Within PBE+D3, α-CsCl (Pm-3m) is found to have a longitudinal wave velocity v_l of 2.75 km s⁻¹, a shear wave velocity of 1.57 km s⁻¹ and a Debye temperature T_D of 157 K. Experimentally, it has a longitudinal speed of sound of 2.82 km/s (CsCl type, 286 K, Hill average from single-crystal constants, ultrasonic pulse), a transverse speed of sound of 1.576 km/s (CsCl type, 293 K, Hill average from single-crystal constants, ultrasonic pulse) and a Debye temperature of 159.6 K (CsCl type, 293 K, from elastic constants, Hill average from single-crystal constants).
Within r2SCAN+rVV10, TlNbOBr4 (C2) is found to have a minimum optical phonon frequency ω_min at the Γ point (imaginary modes negative) of 30.09 cm-1.
Within r2SCAN with HSE06 band edges, the point defect As_O in quartz (silicon(IV) oxide) (P3_221) (remark: further charges may be stable) is found to have a (2+/3+) defect level above the top of the valence band of 1.06 eV, a (2+/3+) defect level below the bottom of the conduction band of 6.71 eV, a (1+/2+) defect level above the top of the valence band of 2.19 eV, a (1+/2+) defect level below the bottom of the conduction band of 5.59 eV, a (0/1+) defect level above the top of the valence band of 2.47 eV and a donor ionization energy (0/1+) of 5.31 eV.
ordered GeTe0.5Se0.5 (R3m) was studied in r2SCAN and r2SCAN+rVV10, where its ω_LO,max equals 219 cm-1.
Ta2CoIrSn2 (Pm) was studied in r2SCAN, where its C46 equals -3.0 GPa.
Pd4CuAg4 (I4/mmm) was studied in r2SCAN, where its Pd 4d PDOS at E_F (states/eV/Pd atom) equals 0.35, its Cu 3d PDOS at E_F (states/eV/Cu atom) equals 0.097 and its Ag 4d PDOS at E_F (states/eV/Ag atom) equals 0.048.
KPr2TaO6 (C2/m) was studied in r2SCAN, where its modulus of the tantalum nuclear quadrupole coupling e²Qq/h equals 1727 MHz and its highest-frequency Ta NQR line equals 370 MHz.
Within r2SCAN+rVV10, SnBi3Sb4 (Amm2) is found to have a maximum ρλ over the transport axes of 55.4 ×10⁻¹⁶ Ω m².